First-principles data

| compound | space group | system | method | remark | result |
|---|---|---|---|---|---|
| AlZnCuPt | F-43m | - | r2SCAN | metallic, and in good metals electrons carry most of the heat | bulk over shear modulus 4.64; longitudinal sound speed 4.50 km/s; transverse sound speed 1.84 km/s; mean sound speed 2.08 km/s; Debye temperature 260 K; minimum lattice thermal conductivity 0.80 W/(m K) |
| Ni2PdGe2Si | P4mm | - | optPBE-vdW | - | density of states within about 0.4 eV of the Fermi level 0.449 states/eV per atom |
| I4/mcm SrS2(001) on Fm-3m SnTe(100) | - | - | r2SCAN+rVV10 with HSE06 band edges | - | valence offset (film less substrate) 0.135 eV; conduction offset (film less substrate) 2.26 eV |
| Zr4ScN | C2/c | - | r2SCAN | - | colour CIELAB (L*) 79; colour CIELAB (a*) -1; colour CIELAB (b*) 3; colour CIELAB (C*) 3 |
| Rb2InP | Amm2 | - | r2SCAN+rVV10 | - | mean Bader basin volume (Rb) 32.4 Å³; mean Bader basin volume (In) 41.1 Å³; mean Bader basin volume (P) 42.1 Å³ |
| melt-quenched amorphous Ga40O60 (at.%) | - | Cl_{i} defect | HSE06 | this method failed its lab check; a learned potential made the glass | standard deviation over sites of the transition level above valence band (+1/0) 0.32 eV; standard deviation over sites of the transition level above valence band (0/-1) 0.26 eV; standard deviation over sites of the transition level above valence band (+1/-1) 0.28 eV |
| N2TeS2 | C2/m | - | r2SCAN+rVV10 | - | field gradient Vzz (N) -11.5 ×10²¹ V/m²; field gradient's asymmetry (N) 0.01; quadrupole coupling size (N) 5.66 MHz; highest NQR line (N) 4.25 MHz; field gradient Vzz (Te) 1.57 ×10²¹ V/m²; field gradient's asymmetry (Te) 0.04 |
| ZrPtPdZn | I-4m2 | - | PBEsol | - | resistivity times mean free path, ρλ (in the basal plane) 34.02 10⁻¹⁶ Ω m²; Poisson's ratio (Hill average) 0.375 |
| NiAs2O6 | P-31m | T = 600 K | r2SCAN+U | - | median free path (heat carriers) 22 nm; median speed (heat carriers) 4.0 km/s; median lifetime (heat carriers) 5.2 ps |
| CdK2Br2F2 | I4/mmm | - | r2SCAN+rVV10 | - | hole mass (in the ab plane) 2.6 m_e; hole mass (along c) 8.1 m_e |
| Ba3Lu4O9 | R32 | +1% biaxial strain in the (0001) plane | PBEsol | - | lowest optical phonon at the zone centre (negative if imaginary) 22.44 cm⁻¹; mean electronic relative permittivity 4.401; long-wavelength refractive index (mean over directions) 2.098; birefringence (extraordinary less ordinary index) 0.038 |
| SrGeS2 | Pmc21 | - | r2SCAN | - | hole mass (along a) 0.44 m_e; hole mass (along b) 0.75 m_e; hole mass (along c) 1.0 m_e |
| GaHf4P | I422 | - | r2SCAN | - | electrons per atom (filled shells, P 3p) 3.6; band centre from the Fermi level (filled shells, P 3p) -4.31 eV |
| gallium monoarsenide | P42/mnm | - | HSE06 with spin–orbit coupling | - | undoped Seebeck coefficient (a, 600 K) -488 μV/K; undoped Seebeck coefficient (a, 900 K) -353 μV/K; undoped Seebeck coefficient (c, 600 K) -486 μV/K; undoped Seebeck coefficient (c, 900 K) -350 μV/K |
| As2O5 | P41212 | As vacancy, site 4a at 0.1 0.1 0 | HSE06 | - | transition level above valence band (-1/-3) 2.97 eV; transition level below conduction band (-1/-3) 0.72 eV; transition level above valence band (-3/-5) 3.63 eV; transition level below conduction band (-3/-5) 0.05 eV |
| CsVMoO6 | P3 | - | r2SCAN | - | energy above hull 48 meV/atom; cohesive energy 5.43 eV/atom; density 4.12 g/cm³ |
| Ba2SH2 | P-3m1 | at 1.5 GPa | SevenNet-0 (machine-learned potential) | - | volume 25.1 Å³/atom |
| Bi2Tl3SbTe6 | C2/m | - | r2SCAN+rVV10 shifted to the HSE06 gap | - | theoretical onset above band gap 0.44 eV; onset of direct absorption at 10 per μm 1.36 eV; direct absorption at 589 nm 95 per μm; efficiency of an ideal solar cell 0.5 μm thick by direct absorption 12.2 % |
| MgZr4(PO4)6 | Pc | - | r2SCAN | - | mean Bader charge (Mg) 1.78 e; mean Bader charge (Zr) 2.82 e; mean Bader charge (P) 3.91 e; mean Bader charge (O) -1.52 e |
| InPtSr3 | C2/m | - | r2SCAN | - | absorption of a small sphere in water (400 to 700 nm) 34 μm²/μm³; absorption of a small sphere in water (700 to 1350 nm) 7.6 μm²/μm³ |
| C11H13FN2O5 | P-1 | - | r2SCAN+rVV10 | - | bulk modulus 19 GPa |
| AuHfLi | P4/nmm | - | r2SCAN | - | reflectance (450 nm) 60 %; reflectance (550 nm) 51 %; reflectance (633 nm) 52 %; reflectance (650 nm) 52 % |
| Sn2RuLa2 | C2/m | - | r2SCAN | - | volume 27.3 Å³/atom |
| RhZrSr | P4/nmm | - | r2SCAN | - | electrons per atom (filled shells, Zr 4d) 3.1; band centre from the Fermi level (filled shells, Zr 4d) -2.19 eV; electrons per atom (filled shells, Rh 4d) 8.5; band centre from the Fermi level (filled shells, Rh 4d) -2.78 eV |
| Au2YMg | Fm-3m | Cd_{Mg} defect, site fraction 1/8 | HSE06 | - | substitution energy 0.31 eV |
| Cs2AgSbCl6 double perovskite | Fm-3m | - | r2SCAN+rVV10 | - | mean Bader basin volume (Cs) 38.3 Å³; mean Bader basin volume (Ag) 18.1 Å³; mean Bader basin volume (Sb) 18.1 Å³; mean Bader basin volume (Cl) 31.0 Å³ |
| NbZnSr2O6 | R-3 | - | r2SCAN | - | site moments (Zn) 0.15 μB; site moments (O) 0.14 μB |
| NiHfSi | P63mc | - | r2SCAN | - | nearest neighbours (Ni–Si) 2.38 Å; nearest neighbours (Hf–Ni) 2.57 Å |
| Sn6IrRu | C2221 | - | r2SCAN | - | energy of formation -0.12 eV/atom |
| α-aluminum(III) oxide | - | Si_{Al}-Vac_{O} complex | HSE06 | Si_Al–v_O can rearrange into a lower defect; some electrons of Si_Al(-2) may be the host's own | binding energy (positive if they attract) (Si_Al(-2) + v_O(0) → Si_Al–v_O(-2)) 2.61 eV |
| Y4CNO2 | I4/mmm | - | PBEsol | - | volume 14.3 Å³/atom |
| AuNb4C2As | P-6m2 | - | r2SCAN | - | field gradient's asymmetry (C) 0.00; field gradient Vzz (As) -4.04 ×10²¹ V/m²; field gradient's asymmetry (As) 0.00; quadrupole coupling size (As) 30.4 MHz; highest NQR line (As) 15.2 MHz |